First-principles data

CrTa2Se6 in #12 | r2SCAN+SOC | Ta orbital moment for magnetization along the b axis -0.009 μ_B
NiAs-type vanadium phosphide in #194 | r2SCAN+SOC | m_orb(V) for M ∥ [120] -0.010 μ_B | orbital moment of V for c-axis magnetisation -0.017 μ_B
IrPd2Pt6 in #12 | r2SCAN+SOC | Pd orbital moment for magnetization along the b axis -0.010 μ_B
TiCrSb in #62 | r2SCAN+SOC | Ti orbital moment for magnetization along the b axis -0.009 μ_B
Ta3MnFe2 in Cmmm | r2SCAN+SOC | orbital moment of Mn for c-axis magnetisation -0.007 μ_B | Mn orbital moment for magnetization along the b axis -0.010 μ_B
CaFeCoSi2 in #119 | r2SCAN+SOC | Co orbital moment for magnetization along the b axis 0.007 μ_B
Co4Ir5 in #139 | r2SCAN+SOC | m_orb(Co) for M ∥ [110] 0.061 μ_B
Mn3FePd12 in P4/mmm | r2SCAN+SOC | orbital moment of Fe for c-axis magnetisation 0.050 μ_B
anti-PbO-type cobalt(II) selenide | r2SCAN+SOC | m_orb(Co) for M ∥ [1 −1 0] 0.091 μ_B | orbital moment of Co for c-axis magnetisation 0.075 μ_B